First-principles data

Formula & Space group & Case & Theory & Remark & Result \\
\hline
Co₂YB₂ & No. 139 & (1 1 6)-oriented surface, no spin & r2SCAN & - & electron work function 3.7 eV \\
InBa₂O₄ & No. 139 & - & HSE06 & - & mean density of states in a window of roughly ±0.2 eV centred on EF 0.419 states/eV per atom \\
BiInK₂Cl₆ & No. 146 & strontium dopant on a potassium site (Sr_K) (site 2 of 2), 1 in 8 & PBEsol & doubtful & substitution energy -0.3 eV \\
silver tetrathioarsenate & No. 31 & sodium dopant on a silver site (Na_Ag) (site 2 of 2), 1 in 12 & HSE06 & - & substitution energy -1.7 eV \\
IrGe on AlGaAs2(001) & - & - & r2SCAN with HSE06 band edges & this method failed a lab check: a barrier's change between two contacts on one III–V crystal; this method failed a lab check: a barrier's change between two nitrides or other such compounds on Si or Ge & n-type Schottky barrier 1.00 eV; p-type Schottky barrier 0.74 eV \\
Cu₂BiLaO₂S₂ & No. 99 & missing copper atom (v_Cu), in the growth that favours it most & r2SCAN with HSE06 band edges & - & defect formation energy E^f for a mid-gap Fermi level 0.30 eV \\
Ag₂BaSiS₃Se & No. 35 & - & HSE06 & - & calculated VBM–CBM gap 1.8 eV \\
Sr4CaTe5 & I4/mmm & - & r2SCAN+rVV10 & - & tellurium 5s occupation number per atom 1.8; band center ε_5s − E_VBM of occupied Te states -9.79 eV; tellurium 5p occupation number per atom 5.4; band center ε_5p − E_VBM of occupied Te states -1.37 eV \\
CrVB & No. 46 & - & PBEsol & - & mean density of states in a window of roughly ±0.4 eV centred on EF 0.662 states/eV per atom; frequency of the highest optical mode at Γ in the computed cell 663.8 cm^-1 \\
BaHgSe2 & Pmc21 & - & r2SCAN+rVV10 shifted to the HSE06 gap & - & calculated onset–gap separation (E_onset − E_gap) 0.10 eV; direct absorption onset at α = 10 μm⁻¹ 2.46 eV; direct optical absorption coefficient α at λ = 589 nm 7.2 per μm; ideal solar conversion efficiency of a 0.5 micron thick PV cell without phonon-assisted absorption 27.4 % \\
AgYP₂ & No. 129 & - & r2SCAN & - & real part ε1 of the complex permittivity for 633 nm light 5.7; imaginary permittivity ε″ at 633 nm 9.6 \\
ZrWO4 & Pc & - & PET-OMat-S (machine-learned potential) & - & lowest Γ-point phonon frequency excluding acoustic modes (imaginary reported as negative) 104.7 cm^-1 \\